DFT results

C14H18ClNO3 (P-1) by r²SCAN+rVV10 => energy above hull 195 meV/atom, cohesive energy 4.70 eV/atom, density 1.37 g/cm³
CHfInV (P-6m2, hexagonal) by DFT (r2SCAN) => plasma frequency 2.70 eV, rms Fermi velocity 3.74 ×10⁵ m/s, resistivity times mean free path 28.6 ×10⁻¹⁶ Ω m², lowest plasma frequency 1.18 eV, highest plasma frequency 3.20 eV, resistivity times mean free path along best axis 20.5 ×10⁻¹⁶ Ω m²
F$_2$NaO$_2$V (P2$_1$, monoclinic), Mo substitutional on vanadium by r²SCAN with HSE06 band edges (remark: further charges may be stable; Its formation energy is below zero at every Fermi level, so either the crystal takes up this defect in bulk, or a competing phase that would limit it isn't listed) => zero phonon line (hole capture at charge 0) 2.70 eV, relaxation energy (hole capture at charge 0) 0.84 eV, mean phonon energy (hole capture at charge 0) 83 meV, lower bound on the Huang Rhys factor (hole capture at charge 0) 10.1, classical barrier to nonradiative capture (hole capture at charge 0) 1.02 eV, emission peak if radiative (hole capture at charge 0) 1.86 eV
Ag$_7$AuCu$_2$Mn (Cm, monoclinic) by DFT (r2SCAN) => density of states within about 0.4 eV of the Fermi level 0.285 states/eV per atom, spin polarisation near the Fermi level -8.31 %, largest spin moment on one atom 4.392 μB, energy of mixing from MnAu8Cu2 and MnAg8Cu2 in the C2/m structure -17.15 meV/atom
C$_6$H$_{13}$NO$_4$ (P2/c, monoclinic) by r²SCAN+rVV10 => electron mass (along b) 1.6 m_e, electron mass (at 26° from the normal to the bc plane) 3.5 m_e, electron mass (at 6° from [10−1]) 6.5 m_e
Br$_5$Cs$_3$Hg (Pnma, orthorhombic), (0 1 1) surface, top layer Br, then Br and Hg, from the bulk band edges by hybrid DFT (HSE06) => surface electron affinity 3.6 eV
Ge7Si25 (P1), electrons by r²SCAN + SOC (remark: The undoped crystal's own electrons and holes change the coefficient by 10 μV/K or more up to 10¹⁹ per cm³ at 900 K, and the second set's often at heavier doping and lower temperature too. Those values hang on the gap, and on giving electrons and holes the same relaxation time. r2SCAN usually makes a gap too narrow. HSE06 gives these bands a gap of 1.04 eV) => highest power factor over relaxation time (300 K) 16 ×10¹⁰ W/(m K² s), highest power factor over relaxation time (600 K) 41 ×10¹⁰ W/(m K² s), highest power factor over relaxation time (900 K) 68 ×10¹⁰ W/(m K² s)
AlCo$_2$Ge$_2$ (P-3m1, trigonal) by hybrid DFT (HSE06) => elastic constant C33 404.7 GPa, elastic constant C44 62.90 GPa, Poisson's ratio (Hill average) 0.290, longitudinal speed of sound in a polycrystal 5.918 km/s, transverse speed of sound in a polycrystal 3.216 km/s, elastic Debye temperature 454.2 K
Ca$_2$MgPt$_2$ (Immm, orthorhombic), (1 0 1) surface, top layer Ca, then 2 Pt by DFT (r2SCAN) => work function 2.4 eV
Sr2YIrO6 (P21/c) by DFT (r2SCAN) => states at the Fermi level 0.32 per eV per atom
C$_4$H$_5$N$_3$I$_2$ (P-1, triclinic) by r²SCAN+rVV10 => elastic constant (C44) 1.9 GPa, elastic constant (C55) 2.4 GPa, elastic constant (C66) 9.9 GPa, elastic constant (C14) 0.4 GPa, elastic constant (C15) 0.7 GPa, elastic constant (C16) -4.7 GPa
Nd$_3$S$_8$Tl$_4$Tm (R-3m, rhombohedral) by r²SCAN+rVV10 shifted to the HSE06 gap (remark: 4f levels left out) => theoretical onset above band gap 0.93 eV, onset of direct absorption at 10 per μm 3.76 eV, direct absorption at 589 nm 0.014 per μm, efficiency of an ideal solar cell 0.5 μm thick by direct absorption 4.2 %
NiSi$_2$/CdSe(000-1) contact by r²SCAN with HSE06 band edges (remark: this method failed a lab check: a barrier's change between two contacts on one III–V crystal; this method failed a lab check: a barrier's change between two nitrides or other such compounds on Si or Ge) => electron barrier 0.60 eV, hole barrier 0.81 eV
Ti4ZnC2S (P-6m2) by DFT-PBEsol => lowest optical phonon at the zone centre (negative if imaginary) 102.0 cm⁻¹, resistivity from phonons at 300 K (in the basal plane) 25.23 μΩ cm, resistivity from phonons at 300 K (along c) 150.6 μΩ cm, electron-phonon coupling constant λ 0.399, electrons' mean free path at 300 K 6.742 nm
Ni2In-type AlZr$_2$, (10-10) surface by DFT (r2SCAN) => work function 3.5 eV
Am$_3$Fe$_4$O$_{12}$Sr (Pm, monoclinic) by r²SCAN+U => plasma frequency 0.43 eV, rms Fermi velocity 0.40 ×10⁵ m/s, resistivity times mean free path 123 ×10⁻¹⁶ Ω m², lowest plasma frequency 0.21 eV, highest plasma frequency 0.67 eV, resistivity times mean free path along best axis 54.5 ×10⁻¹⁶ Ω m²